At the r²SCAN level, Ba7BrClF12 [P-6] shows a unit-cell volume of 413.9 Å³, a number of formula units Z of 1 and a volume per atom of 19.71 Å³. At the r²SCAN level, indium niobium oxide (InNbO3) [R-3] shows a conventional cell volume (hexagonal axes, Z = 6) of 530.7 Å³. At the r²SCAN+rVV10 level, Bi3InTe6 [R3m] shows a volume of the unit cell (hexagonal axes) of 1021 Å³ and a number of formula units Z of 3. According to HSE06, lead zirconium nitride (PbZrN2) [R-3m] has a unit cell volume (hexagonal axes, Z = 3) of 175.7 Å³ and a volume per atom of 14.64 Å³. At the BEEF-vdW level, Pd2Au2Zn intermetallic [I4/mmm] shows a unit cell volume of 165.2 Å³ and a number of atoms in the cell of 10. At the PBEsol level, B2 AlCo [Pm-3m] shows a volume of the unit cell (Z = 1) of 22.47 Å³ and a volume per atom of 11.24 Å³. According to PBEsol, zirconium tantalum carbide (ZrTa3C4) [Pm-3m] has a volume of the unit cell of 90.49 Å³, a number of atoms in the cell of 8 and a volume per atom of 11.31 Å³. At the optB86b-vdW level, calcium tantalum oxynitride (CaTaO2N) [Pmc21] shows a unit cell volume of 245.6 Å³ and a number of formula units Z of 4. According to r²SCAN+rVV10, rubidium gallium arsenide (RbGaAs) [C2/m] has a cell volume V of 344.0 Å³ and a number of formula units Z of 4. According to PET-OMat-S (machine-learned potential), NaLi2Bi [R3m] has a unit cell volume (hexagonal axes, Z = 3) of 322.7 Å³. At the HSE06 level, Au2Ag3In [P-6m2] shows a unit cell volume of 111.4 Å³ and a number of formula units Z of 1. According to r²SCAN+rVV10, Rb2CdSiTe4 [I-42m] has a cell volume V of 553.0 Å³ and a number of atoms in the cell of 16. At the r²SCAN+rVV10 level, RbMn2AlO6 [Cm] shows a conventional cell volume (Z = 2) of 278.0 Å³ and a volume per atom of 13.90 Å³. According to LAK, B1 zirconium nitride has a cell volume of 98.94 Å³ and a number of formula units Z of 4. According to r²SCAN, Ga7AlP2Sb6 [R3m] has a cell volume V (hexagonal axes) of 1283 Å³ and a number of formula units Z of 3. At the WC level, SrScAs [P4/nmm] (remark: doubtful: it relaxed to a cell whose proportions differ from the given one's by over 8%) shows a unit cell volume (Z = 2) of 162.3 Å³. At the TM level, silver gallium aluminum selenide (AgGa4AlSe8) [P-42m] shows a cell volume V (Z = 1) of 338.1 Å³ and a volume per atom of 24.15 Å³. At the rVV10 level, barium manganese antimonide (BaMn2Sb2) [I4/mmm] shows a cell volume V (10 atoms) of 272.9 Å³ and a volume per atom of 27.29 Å³. According to r²SCAN+U, Mg30MnVO32 [P4/mmm] has a volume of the conventional unit cell (64 atoms) of 600.3 Å³. At the r²SCAN+rVV10 level, Rb2OsCl4F2 [I4/mmm] shows a cell volume (Z = 2) of 440.5 Å³. At the SCAN level, Na4AsBr [I4/mmm] shows a cell volume V (Z = 2) of 336.9 Å³. According to r²SCAN+rVV10, LaSbSe [P4/nmm] has a volume of the unit cell of 167.2 Å³ and a number of formula units Z of 2. According to r²SCAN+U+rVV10, chromium vanadium molybdenum oxide (CrVMo2O6) [R3] has a volume of the conventional unit cell (hexagonal axes, 30 atoms) of 325.8 Å³. According to PBE, Ru2TiAl3 intermetallic [Pmmm] has a cell volume V (Z = 2) of 173.4 Å³ and a volume per atom of 14.45 Å³.